Calculated properties

Crystal	Symmetry	Functional	Width of hyperbolic range [eV]	Mean interband ε2 from 800 to 2500 nm
Hf	R-3m	r2SCAN meta-GGA	0.00	35
LaYMg$_6$	P-6m2	r2SCAN meta-GGA	0.00	42
LaSc$_2$Mg	P4mm	r2SCAN meta-GGA	0.00	44
Sc$_4$Rh$_2$PtZn	R-3m	r2SCAN meta-GGA	0.00	43
BaCu9Ge4	I4/mcm	r2SCAN meta-GGA	0.00	45
YMg4Rh5	P4/mmm	r2SCAN meta-GGA	0.00	26
Cu$_4$In	Imma	r2SCAN meta-GGA	0.00	24
SrRhPdSb$_2$	P4/nmm	r2SCAN meta-GGA	0.00	29